Computed values

According to r2SCAN, Ga8Ru2Ba (Pbam) has a total magnetic moment per formula unit of 0.00 μB.
According to r2SCAN, Ca3BN3 (P4/mmm) has a magnetic moment of 0.00 μB per formula unit.
At the r2SCAN level, K3Sr2RuO6 (C2/m) shows a total magnetic moment per formula unit of 0.00 μB.
According to r2SCAN, Cs4AuCl3 (Im-3m) has a total spin moment per formula unit of 0.00 μB.
At the r2SCAN level, Ba2MnAs2O8 (C2/m) shows a net moment of 0.00 μB/formula unit.
According to r²SCAN+rVV10, tetragonal SnRb2I6 has a magnetic moment per formula unit of 0.00 μB.
At the r²SCAN+rVV10 level, Ti15S28 (P321) (remark: the magnetic order is undecided) shows a total magnetic moment of 0.15 μB/formula unit.
According to r2SCAN, K2NiP (Cmcm) has a net magnetic moment of 0.5 μB per formula unit.
At the PBEsol level, NiCo2FeB2 (Cm) (remark: another spin order may be lower) shows a net magnetic moment of 3.61 μB per formula unit.
According to r2SCAN, LiMnOS (P3m1) (remark: doubtful: the result may owe much to the strain of another method's geometry; another spin order may be lower) has a total spin moment of 3.38 μB/formula unit.
At the r²SCAN+rVV10 level, Ga7Li2 (Cm) shows a net magnetic moment of 0.00 μB per formula unit.
At the r2SCAN level, Y5Mg4In (P4/mmm) shows a net magnetic moment of 0.11 μB per formula unit.